Simulation summary

1. CrV3 (P4/nmm, #129): MS1 volume of the unit cell (8 atoms) 101.7 Å³
2. MnFeHfGe2 (I-4m2): HSE06 hybrid DFT (remark: doubtful) volume of the unit cell (10 atoms) 159.9 Å³, volume per atom 15.99 Å³
3. WMoRu (P4/nmm): DFT (PBEsol) volume of the unit cell (6 atoms) 90.50 Å³
4. MnVO4 (C2/c, #15): r2SCAN+U volume of the unit cell (24 atoms) 292.1 Å³, volume per atom 12.17 Å³
5. Ba2ScCrN4 (P-1, #2): r2SCAN meta-GGA volume of the unit cell (Z = 2) 274.1 Å³
6. Ga4AlN4As (I-4m2): DFT-LDA volume of the unit cell 255.5 Å³, number of atoms in the cell 20
7. PtPb (P63/mmc, #194): LAK volume of the unit cell 97.23 Å³, number of formula units Z 2, volume per atom 24.31 Å³
8. CdPb2HgSTe3 (Pm, #6): HSE06 hybrid DFT volume of the unit cell 299.7 Å³, number of formula units Z 1
9. C10H24Cu2N4O8 (P-1, #2): r2SCAN+D3(BJ) (remark: not the ground state) volume of the unit cell (48 atoms) 398.3 Å³, volume per atom 8.299 Å³
10. AlIn2Ga9N12 (Cm): DFT (PBEsol) volume of the unit cell (48 atoms) 571.9 Å³
11. Y3PS2 (C2/c): MACE-MPA-0 (machine-learned potential) volume of the unit cell (24 atoms) 522.6 Å³
12. CuAgP (F-43m): HISS volume of the unit cell (12 atoms) 194.2 Å³
13. KTiCd5 (P4/nmm): r2SCAN meta-GGA volume of the unit cell (14 atoms) 370.2 Å³, volume per atom 26.44 Å³
14. CuMgGe3N5 (P21): r2SCAN meta-GGA volume of the unit cell (Z = 4) 456.0 Å³
15. SrEuCd2Sn2 (P3m1, #156): r2SCAN meta-GGA volume of the unit cell (6 atoms) 171.1 Å³
16. Pt2Te (P63/mmc, #194): SevenNet-l3i5 (machine-learned potential) volume of the unit cell (Z = 2) 120.9 Å³, volume per atom 20.16 Å³
17. ordered NiGe0.5Si0.5 (P21/m, #11): PET-OMat-S (machine-learned potential) volume of the unit cell 103.2 Å³, number of atoms in the cell 8
18. CaLa2SiO6 (R-3, #148): DFT (PBEsol) volume of the unit cell (hexagonal axes, 30 atoms) 367.2 Å³, volume per atom 12.24 Å³
19. fcc copper: optB86b-vdW volume of the unit cell 46.74 Å³, number of atoms in the cell 4
20. lithium aluminum selenide (Aem2, #39): HSE06 hybrid DFT volume of the unit cell 744.5 Å³, number of atoms in the cell 32, volume per atom 23.27 Å³
21. K2TeF7 (C2/c): r2SCAN meta-GGA volume of the unit cell 658.8 Å³, number of atoms in the cell 40
22. GaAlP2 (Pmn21, #31): DFT (PBE) volume of the unit cell 167.1 Å³, number of formula units Z 2
23. MoRu8 (I4/mmm): GFN1-xTB (tight binding) volume of the unit cell 263.5 Å³, number of formula units Z 2
24. CaTiAs2 (R-3m, #166): r2SCAN meta-GGA volume of the unit cell (hexagonal axes) 253.7 Å³, number of atoms in the cell 12, volume per atom 21.14 Å³